DFT results

## Ba1 Bi4 O15 Ti4 (No. 9)
r²SCAN results
energy of the cheapest swap of two unlike atoms: -1.22 eV

## Cu2 La2 Se1 Te3 (No. 2), elements: metals
r²SCAN results
remark: another defect is cheaper
energy of the cheapest swap of two unlike atoms: 1.82 eV

## Mg1 Na2 Si1 (No. 194), elements: metals
r²SCAN results
energy of the cheapest swap of two unlike atoms: 0.74 eV

## Au1 Po1 Rb1 (No. 63)
r2SCAN+rVV10 results
remark: another defect is cheaper
energy of the cheapest swap of two unlike atoms: 1.31 eV